Computed values

PET-MAD-S 1.6 (machine-learned potential) predicts that trigonal Ga3AsSb2 (space group P3m1, #156) has a cell volume V (6 atoms) of 161.2 Å³. r²SCAN+rVV10 gives orthorhombic PbGeSn2Se3Te (space group Amm2, #38) a cell volume V (Z = 2) of 439.4 Å³. PET-OMAD-S (machine-learned potential) gives PtPd2Ni3Si3 (space group Amm2) a cell volume V (Z = 2) of 222.4 Å³. DFT (r2SCAN) predicts that NiRhIr (space group C2/m) has a cell volume V (12 atoms) of 155.5 Å³. SevenNet-0+D3(BJ) (machine-learned potential) predicts that orthorhombic Zn2AlNO2 (space group Cmc2_1, #36) has a cell volume V (24 atoms) of 277.8 Å³. DFT (r2SCAN) gives Cd2HgS3 (space group I4/mmm) a cell volume V (12 atoms) of 247.9 Å³. r²SCAN+rVV10 predicts that monoclinic SnPO3F3 (space group P2/c, #13) has a cell volume V of 221.1 Å³, a number of atoms in the cell of 16 and a volume per atom of 13.82 Å³. DFT (r2SCAN) predicts that monoclinic AgCa2Br5 (space group C2/c, #15) has a cell volume V of 893.4 Å³ and a number of atoms in the cell of 32. DFT (PBEsol) predicts that hexagonal AgIn (space group P-6m2, #187) has a cell volume V of 39.83 Å³ and a number of atoms in the cell of 2. DFT (r2SCAN) predicts that La5AgGa4 (space group P4/mmm) has a cell volume V of 270.0 Å³ and a number of formula units Z of 1. hybrid DFT (HSE06) predicts that Zn4SeSTe2 (space group Fmm2) has a cell volume V of 802.3 Å³, a number of formula units Z of 4 and a volume per atom of 25.07 Å³. MACE-MPA-0 (machine-learned potential) gives orthorhombic CsCuClBr (space group Cmcm, #63) a cell volume V (16 atoms) of 515.4 Å³.